First-principles data

crystal, symmetry, functional, remark, result
Ag2HfO3, Immm, r²SCAN, -, volume of the conventional unit cell 158.9 Å³; number of atoms in the cell 12
In2Ga3Sb5, Cm, vdW-DF2, -, unit cell volume 715.0 Å³; number of formula units Z 2
Ba3P2O8, R-3m, PBEsol, -, volume of the conventional unit cell (hexagonal axes) 561.6 Å³; number of formula units Z 3
BeZn2S2Te, Imm2, r²SCAN, -, unit cell volume (Z = 2) 246.1 Å³
TaRhRu, P63/mmc, PBEsol, -, unit-cell volume (6 atoms) 89.02 Å³; volume per atom 14.84 Å³
RuCu2, P-3m1, r²SCAN, -, conventional cell volume (3 atoms) 37.10 Å³
SrRh2O6, P-31m, HISS, doubtful, conventional cell volume 122.2 Å³; number of atoms in the cell 9
AgAlSiS4, I-4, r²SCAN, -, unit cell volume (Z = 2) 308.6 Å³
δ-AuSn, P63/mmc, SevenNet-l3i5 (machine-learned potential), -, cell volume V 95.52 Å³; number of formula units Z 2
Sc2Pt2Hg, P4mm, r2SCAN+rVV10, -, unit cell volume (20 atoms) 371.6 Å³; volume per atom 18.58 Å³
Y2Fe3Rh, P63/mmc, r²SCAN, -, cell volume V 206.3 Å³; number of atoms in the cell 12; volume per atom 17.19 Å³
AuInBi, P63mc, PBEsol, -, unit cell volume (6 atoms) 156.0 Å³; volume per atom 26.00 Å³
Au3Cu3Sn2, Amm2, PBEsol, -, unit-cell volume 264.7 Å³; number of formula units Z 2
antimony phosphate, P21/m, r2SCAN+rVV10, -, volume of the conventional unit cell (12 atoms) 161.4 Å³
TiAl, Fd-3m, r²SCAN, -, unit cell volume 261.6 Å³; number of atoms in the cell 16
ordered Ga0.6Al0.4P0.4Sb0.6, R3m, PET-MAD-S 1.6 (machine-learned potential), -, unit cell volume (hexagonal axes) 759.4 Å³; number of atoms in the cell 30